With r2SCAN with spin–orbit coupling, we obtain for C5H4CuNS (C2/c) a valence-band spin splitting of 0.00 meV, a valence-band spin-splitting coefficient α of 0.00 eV Å, a CB spin splitting of 0.00 meV and a spin-splitting parameter α of the conduction band of 0.00 eV Å.
Calculations on Ba2In2O5 (P4/mmm) with r2SCAN with spin–orbit coupling yield a valence-band spin splitting of 0.00 meV, a valence-band spin-splitting coefficient α of 0.00 eV Å, a CB spin splitting of 0.00 meV and a spin-splitting parameter α of the conduction band of 0.00 eV Å.